Computed values

Ga₂Al₂P₃Sb (space group Amm2) by DD-PBE0 -> calculated band gap 0.76 eV
Zr₅Rh₄Co (space group P4/mmm) by PBEsol -> density 9.123 g/cm³, mean distance to the nearest neighbour 2.789 Å, lattice constant a 3.233 Å, lattice constant c 16.14 Å, mean distance from the Zr site to its first shell of neighbours 2.946 Å
Ti2MnIn (space group P4/mmm) by MACE-MPA-0 (machine-learned potential) (remark: doubtful: it relaxed to a cell whose proportions differ from the given one's by over 8%) -> shear modulus (Hill average) 32.27 GPa, Young's modulus (Hill average) 87.53 GPa, elastic constant C11 193.7 GPa, elastic constant C12 37.40 GPa, elastic constant C13 89.19 GPa, elastic constant C33 107.8 GPa
SrMnSn (space group P4/nmm), at 300 K by r2SCAN -> lattice thermal conductivity 4.0 W/(m K), isotopically pure lattice thermal conductivity 4.1 W/(m K), lattice thermal conductivity in 100 nm grains 2.8 W/(m K), lattice thermal diffusivity 2.8 mm²/s, isochoric heat capacity 1.43 MJ/(m³ K), heat capacity weighted anharmonic linewidth percent of frequency 0.93
EuAt₂·2H₂O (space group C2/c) by r2SCAN -> energy above hull 3 meV/atom, density 6.14 g/cm³, formation energy with spin-orbit coupling -1.198 eV/atom
PtNi₃Ge₂ (space group P-6m2) by N12 -> density of states within about 0.2 eV of the Fermi level 0.584 states/eV per atom
tetragonal YSi₂(103) on NbRu(110) by r2SCAN+rVV10 -> work of separation 3.51 J/m², shortest distance across 2.31 Å, contact potential -0.18 eV
HgCd7Te8 (space group F-43m), interstitial H by r2SCAN+rVV10 with HSE06 band edges -> transition level above valence band (+1/-1) 1.09 eV, transition level below conduction band (+1/-1) 0.19 eV
CdC₆O₄Cl₂·3H₂O (space group C2/c), (010) face, terminated by 2 H, with a half-occupied layer of O₄H₄ and 2 Cl beneath, from the bulk band edges by HSE06 -> surface ionization energy 5.92 eV
SrPbAl₄O₂(BO₃)₄ (space group P-1) by r2SCAN -> elongation of the equilibrium shape 2.47, flatness of the equilibrium shape 1.59, share of the equilibrium shape on its main form of face 47 %, mean surface energy of the equilibrium shape 0.47 J/m², formation energy of a 5 nm particle -2.780 eV per atom, sphericity of the equilibrium shape 0.75
NbMoFe4 (space group F-43m) by r2SCAN -> plasma frequency 3.24 eV, rms Fermi velocity 2.78 ×10⁵ m/s, resistivity times mean free path 14.0 ×10⁻¹⁶ Ω m², spin polarisation of current -34 %
SrBi₂HfO₆ (space group R3), at 3 GPa by HSE06 -> lowest optical phonon at the zone centre (negative if imaginary) 76.28 cm⁻¹